{"compound": "Sr2SnSeS3", "space_group": "Ama2", "method": "r²SCAN and r²SCAN+rVV10", "largest component of the Pockels tensor [pm/V]": 3.83, "maximum electro-optic figure of merit n³r [pm/V]": 43.5, "maximum n³r/ε with ε along the applied field [pm/V]": 3.93}
{"compound": "tribarium tungstate (Ba3WO6)", "space_group": "P-1", "method": "r2SCAN", "largest component of the Pockels tensor [pm/V]": 0.00, "maximum electro-optic figure of merit n³r [pm/V]": 0.00, "maximum n³r/ε with ε along the applied field [pm/V]": 0.00}
{"compound": "defect chalcopyrite mercury thiogallate", "method": "r2SCAN", "largest component of the Pockels tensor [pm/V]": 5.87, "maximum electro-optic figure of merit n³r [pm/V]": 87.5, "maximum n³r/ε with ε along the applied field [pm/V]": 7.80}
{"compound": "Rb2LiVO4", "space_group": "Cmc2_1", "method": "r2SCAN", "largest component of the Pockels tensor [pm/V]": 2.99, "maximum electro-optic figure of merit n³r [pm/V]": 13.9, "maximum n³r/ε with ε along the applied field [pm/V]": 1.85}
{"compound": "SrMg3SnN4", "space_group": "Cm", "method": "r2SCAN", "largest component of the Pockels tensor [pm/V]": 6.65, "maximum electro-optic figure of merit n³r [pm/V]": 90.6, "maximum n³r/ε with ε along the applied field [pm/V]": 5.58}
{"compound": "HfZrON2", "space_group": "I4mm", "method": "r2SCAN", "largest component of the Pockels tensor [pm/V]": 1.30, "maximum electro-optic figure of merit n³r [pm/V]": 13.6, "maximum n³r/ε with ε along the applied field [pm/V]": 0.92}
{"compound": "Hg3AsS4Br", "space_group": "P6_3mc", "method": "r2SCAN", "largest component of the Pockels tensor [pm/V]": 4.41, "maximum electro-optic figure of merit n³r [pm/V]": 52.4, "maximum n³r/ε with ε along the applied field [pm/V]": 5.03}
{"compound": "BaMg2BiSb", "space_group": "P3m1", "method": "r²SCAN and r²SCAN+rVV10", "largest component of the Pockels tensor [pm/V]": 0.59, "maximum electro-optic figure of merit n³r [pm/V]": 17.5, "maximum n³r/ε with ε along the applied field [pm/V]": 1.08}
{"compound": "ZnIn2GeO6", "space_group": "R3", "method": "r2SCAN", "largest component of the Pockels tensor [pm/V]": 3.61, "maximum electro-optic figure of merit n³r [pm/V]": 32.8, "maximum n³r/ε with ε along the applied field [pm/V]": 1.79}
{"compound": "TeSe4", "space_group": "Cc", "method": "r²SCAN and r²SCAN+rVV10", "largest component of the Pockels tensor [pm/V]": 31.1, "maximum electro-optic figure of merit n³r [pm/V]": 1746, "maximum n³r/ε with ε along the applied field [pm/V]": 74.0}
{"compound": "yttrium oxytungstate (Y2WO6)", "space_group": "P2_12_12_1", "method": "r2SCAN", "largest component of the Pockels tensor [pm/V]": 0.23, "maximum electro-optic figure of merit n³r [pm/V]": 2.10, "maximum n³r/ε with ε along the applied field [pm/V]": 0.12}
{"compound": "CdBeS2", "space_group": "I-42d", "method": "r2SCAN", "largest component of the Pockels tensor [pm/V]": 2.11, "maximum electro-optic figure of merit n³r [pm/V]": 27.3, "maximum n³r/ε with ε along the applied field [pm/V]": 3.04}
{"compound": "κ-gallium oxide", "space_group": "Pna2_1", "method": "r2SCAN", "largest component of the Pockels tensor [pm/V]": 0.82, "maximum electro-optic figure of merit n³r [pm/V]": 6.29, "maximum n³r/ε with ε along the applied field [pm/V]": 0.35}
{"compound": "AgTaWO6", "space_group": "R3", "method": "r2SCAN", "largest component of the Pockels tensor [pm/V]": 56.3, "maximum electro-optic figure of merit n³r [pm/V]": 762, "maximum n³r/ε with ε along the applied field [pm/V]": 15.0}
{"compound": "pabstite (BaSnSi3O9)", "method": "r2SCAN", "largest component of the Pockels tensor [pm/V]": 1.01, "maximum electro-optic figure of merit n³r [pm/V]": 4.66, "maximum n³r/ε with ε along the applied field [pm/V]": 0.65}
{"compound": "In2GeTe4", "space_group": "I-4", "method": "r²SCAN and r²SCAN+rVV10", "largest component of the Pockels tensor [pm/V]": 27.8, "maximum electro-optic figure of merit n³r [pm/V]": 991, "maximum n³r/ε with ε along the applied field [pm/V]": 44.3}